First-principles data

Q: What does r2SCAN give for BaTa$_{2}$O$_{6}$ (space group Pmma, #51)?
A: The convex hull distance ΔE$_{hull}$ is 24 meV atom⁻¹, the crystal binding energy relative to isolated atoms is 7.15 eV atom⁻¹, the density is 7.78 g/cc and the formation enthalpy with spin-orbit coupling is -3.256 eV atom⁻¹.
Experiment gives BaTa2O6 (hexagonal, P6/mmm) a density of 7.65 g/cm³ (experimental density).

Q: What does r2SCAN+U give for Co$_{3}$TeO$_{8}$ (space group P1, #1)?
A: The convex hull distance ΔE$_{hull}$ is 82 meV atom⁻¹, the density is 6.45 g/cc and the formation enthalpy with spin-orbit coupling is -1.051 eV atom⁻¹.